BiIn₂Pt₈ (P4/mmm, No. 123) was studied in r2SCAN, where its energy above the ground-state hull equals 31 meV per atom, its cohesive energy equals 5.11 eV atom⁻¹, its DOS at E_F equals 0.46 per eV per atom, its bare linear specific-heat coefficient γ_b equals 12.0 mJ/(mol K²), its calculated density equals 17.3 g/cm^3 and its formation energy with SOC equals -0.277 eV atom⁻¹.
Ti₆C₅ (C2/m, No. 12) (element: C) was studied in r2SCAN, harmonic, where its upper bound over lower bound of the lowest forbidden phonon frequency range (DFT-r2SCAN, 1 if there is none) equals 1.19, its r2SCAN zero-point vibrational energy equals 80.2 meV per atom, its r2SCAN vibrational entropy at 298 K equals 145 J/(mol K), its centroid of the C-projected phonon DOS calculated with r2SCAN equals 587 cm⁻¹, its mean force constant of C (r2SCAN) equals 250 N/m and its RMS displacement of C along one axis at 0 K (r2SCAN) equals 0.0505 Å.
Al₄Sc₄Y₅ (C2/m, No. 12) was studied in r2SCAN, where its energy above the ground-state hull equals 36 meV per atom, its cohesive energy equals 4.22 eV atom⁻¹, its DOS at E_F equals 0.78 per eV per atom, its bare linear specific-heat coefficient γ_b equals 23.9 mJ/(mol K²) and its calculated density equals 3.68 g/cm^3.
Within r2SCAN, AlAuSe₂ (P4₂/m, No. 84) is found to have a lowest q = 0 optical phonon frequency ν_opt (minus sign if imaginary) of 44.53 cm⁻¹, a coefficient of linear expansion at room temperature averaged over the three principal axes of 3.264 ppm/K, a CTE perpendicular to c at room temperature of 3.050 ppm/K, a c-axis coefficient of thermal expansion (CTE) at room temperature of 3.693 ppm/K, a mode-averaged Grüneisen parameter at room temperature of 0.079 and a constant-pressure heat capacity (Cp) at room temperature of 92.36 J/(mol K).
In₂Pt₂Pd (C2/c, No. 15) was studied in r2SCAN, where its energy above the ground-state hull equals 96 meV per atom, its cohesive energy equals 4.54 eV atom⁻¹, its DOS at E_F equals 0.33 per eV per atom, its bare linear specific-heat coefficient γ_b equals 3.90 mJ/(mol K²), its calculated density equals 14.05 g/cm^3 and its formation energy with SOC equals -0.463 eV atom⁻¹.
Within r2SCAN, Zr8CuAg3 (P4/mmm) is found to have an energy above the ground-state hull of 0.0 meV per atom, a cohesive energy of 4.94 eV atom⁻¹, a DOS at E_F of 0.56 per eV per atom, a bare linear specific-heat coefficient γ_b of 15.8 mJ/(mol K²) and a calculated density of 7.43 g/cm^3.
LaNiPtAl5 (Imm2) was studied in r2SCAN, where its energy above the ground-state hull equals 11 meV per atom, its cohesive energy equals 4.83 eV atom⁻¹, its DOS at E_F equals 0.29 per eV per atom, its bare linear specific-heat coefficient γ_b equals 5.44 mJ/(mol K²), its calculated density equals 6.13 g/cm^3 and its formation energy with SOC equals -0.796 eV atom⁻¹.
Within r2SCAN+rVV10, PdNb₂Te₆ (C2/m, No. 12) is found to have an energy above the ground-state hull of 9 meV per atom, a cohesive energy of 4.14 eV atom⁻¹, a DOS at E_F of 0.25 per eV per atom, a bare linear specific-heat coefficient γ_b of 5.22 mJ/(mol K²), a calculated density of 7.15 g/cm^3 and a formation energy with SOC of -0.469 eV atom⁻¹.
Al₅IrTi₂ (C222, No. 21) was studied in PBEsol+DMFT, where its electronic heat capacity coefficient equals 10.624 mJ/(mol K²).
Within PBEsol+DMFT, Ni2Se3 (R-3) is found to have an electronic heat capacity coefficient of 9.210 mJ/(mol K²).
Within r2SCAN, SnPtCuS₄ (Imma, No. 74) is found to have an energy above the ground-state hull of 64 meV per atom, a cohesive energy of 3.95 eV atom⁻¹, a DOS at E_F of 0.35 per eV per atom, a bare linear specific-heat coefficient γ_b of 5.74 mJ/(mol K²), a calculated density of 6.25 g/cm^3 and a formation energy with SOC of -0.419 eV atom⁻¹.
Within r2SCAN+rVV10, Y5Ni2Te2 (Cmcm) is found to have an energy above the ground-state hull of 0.0 meV per atom, a cohesive energy of 4.96 eV atom⁻¹, a DOS at E_F of 0.81 per eV per atom, a bare linear specific-heat coefficient γ_b of 17.19 mJ/(mol K²), a calculated density of 6.11 g/cm^3 and a formation energy with SOC of -0.892 eV atom⁻¹.